DFT results

MnGeI4 in C2/m by r2SCANh => maximum site-projected spin moment 4.681 μB
barium silicide Ba3Si2 in Cmmm by DFT-r2SCAN => closest Si–Si contact distance 2.53 angstrom, shortest Ba–Si distance 3.44 angstrom
nickel rhodium oxide NiRhO4 in Cmmm by r2SCAN+U => theoretical VBM–CBM gap 0.00 eV
C18H17N3O in P21 by r2SCAN+rVV10 shifted to the HSE06 gap => n(0) 1.80, high-frequency dielectric constant ε∞ 3.25, optical constant n at 589 nm 1.87, static electronic birefringence 0.253, Δn(589 nm) 0.335, V-number 14
intermetallic V2W5Cr in Pbam by DFT-r2SCAN => abs(m_spin) on V (SOC) 0.32 μB, abs(m_spin) on Cr (SOC) 0.75 μB
Tb2CuS2O12H4 in P21/c by DFT-r2SCAN => average Tb vibrational frequency ωav 136 cm^-1, average Cu vibrational frequency ωav 209 cm^-1, average H vibrational frequency ωav 1681 cm^-1, average S vibrational frequency ωav 688 cm^-1, average O vibrational frequency ωav 489 cm^-1
calcium platinum zinc germanide CaPtZn2Ge in Imm2 by DFT-r2SCAN => D(EF) 0.43 per eV per atom
copper zirconium sulfide Cu2ZrS3 in C2/m, (001) surface, film 6.4 angstroms in thickness by DFT-HSE06 => surface electron affinity 3.71 eV
intermetallic Mg5In2Sn2 in C2/m by DFT-r2SCAN => 44 component of the elastic stiffness tensor in Voigt notation 17.6 GPa, 55 component of the elastic stiffness tensor in Voigt notation 25.5 GPa, 66 component of the elastic stiffness tensor in Voigt notation 21.7 GPa, 15 component of the elastic stiffness tensor in Voigt notation -6.8 GPa, 25 component of the elastic stiffness tensor in Voigt notation 3.8 GPa, 35 component of the elastic stiffness tensor in Voigt notation 4.2 GPa
cubic TaIr3 (111) on top of C15 PrPt2 (111) by r2SCAN+rVV10 => work of separation per unit area 3.95 J m-2, shortest distance across the interface 2.72 angstrom, contact potential difference Φ(TaIr3) − Φ(PrPt2) 1.45 eV
magnesium vanadium fluoride Mg2VF6 in P42/mnm, T/K = 300 by r2SCAN+U => frequency below which phonons contribute 50% of κL in 100 nm grains 125 cm^-1, frequency below which phonons contribute 90% of κL in 100 nm grains 272 cm^-1
indium hafnium sulfide In2HfS3 in P21/m by HSE06 + spin-orbit coupling => ratio of electrical conductivity to relaxation time at 300 K without doping 0.35 ×10¹⁸ per Ω m s, ratio of electrical conductivity to relaxation time at 600 K without doping 2.4 ×10¹⁸ per Ω m s, ratio of electrical conductivity to relaxation time at 900 K without doping 5.4 ×10¹⁸ per Ω m s